Ba$_2$SnTe$_2$F$_2$ (P$\bar{4}$m2, tetragonal); r2SCAN+rVV10; energy above the convex hull: 84 meV/atom; cohesion energy: 4.52 eV per atom; ρ$_{calc}$: 5.34 g/cm3; DFT+SOC formation energy: -2.420 eV per atom
CsLi3Ca4Br12 (Im-3); r2SCAN+rVV10; energy above the convex hull: 36 meV/atom; cohesion energy: 3.70 eV per atom; ρ$_{calc}$: 3.53 g/cm3